Calculations on Ba4Sr15La [P4/mmm] with r²SCAN yield a net magnetic moment of 1.33 μB per formula unit.